Simulation summary

Q: What does r2SCAN+D3(BJ) give for Al2SeSBr2 (P-1) (remark: doubtful)?
A: The hole mass (harmonic mean over directions) is 1.159 m_e.

Q: What does LDA give for Ca4Mg2As2BiSb (Cm) (uniaxial strain ε = +1% along [001])?
A: The hole mass (harmonic mean over directions) is 0.352 m_e.

Q: What does GGA-PBEsol give for InNaBr4 (I-4) (remark: doubtful)?
A: The hole mass (harmonic mean over directions) is 2.091 m_e.

Task: estimate the r2SCAN+D3(BJ) result for PdGeS4 (C2/m).
Answer: hole mass (harmonic mean over directions) 0.811 m_e

Q: What does LDA (VWN) give for Fe3TiHfP2 (R3m)?
A: The hole mass (harmonic mean over directions) is 0.528 m_e.

Q: What does r²SCAN give for CuCs5Sb2 (R-3m)?
A: The hole mass (harmonic mean over directions) is 0.936 m_e.

Q: What does HISS give for GaMn2LiO4 (I-42m) (remark: not the ground state)?
A: The hole mass (harmonic mean over directions) is 1.401 m_e and the largest spin moment on one atom is 4.295 μB.

Q: What does r2SCAN+D3(BJ)+SOC give for AlLiSiSe4 (I-4)?
A: The hole mass (harmonic mean over directions) is 0.571 m_e.

Q: What does GGA-PBEsol give for Ag2SnCdCl6 (R3)?
A: The hole mass (harmonic mean over directions) is 1.375 m_e, the shear modulus (Hill average) is 7.13 GPa, the Young's modulus (Hill average) is 20.31 GPa, the elastic constant C11 is 56.05 GPa and the elastic constant C12 is 40.66 GPa.

Task: estimate the GGA-PBEsol result for keatite (SiO2) (P43212) (shear strain of +1.2% between the [001] and [110] directions) (remark: doubtful).
Answer: hole mass (harmonic mean over directions) 3.223 m_e

Q: What does r2SCAN+D3(BJ) give for TiCl2 (R3m) (remark: doubtful)?
A: The hole mass (harmonic mean over directions) is 1.340 m_e.

Task: estimate the EV93 result for CaB2O3F2 (P31m) (fixed SrB2O3F2 cell) (remark: doubtful).
Answer: hole mass (harmonic mean over directions) 1.860 m_e